| Formula | Space group | Method | Seebeck coefficient S (undoped, DOS scattering, 300 K) [μV K⁻¹] | Seebeck coefficient S (undoped, DOS scattering, 600 K) [μV K⁻¹] | Seebeck coefficient S (undoped, DOS scattering, 900 K) [μV K⁻¹] |
|---|---|---|---|---|---|
| Ba3Sb2P | P-62m, #189 | HSE06 + spin-orbit coupling | -633 | -333 | -260 |